Calculations on rock-salt TmSb with PET-OMat-S (machine-learned potential) yield a unit cell volume of 231.1 Å³, a number of formula units Z of 4 and a volume per atom of 28.89 Å³.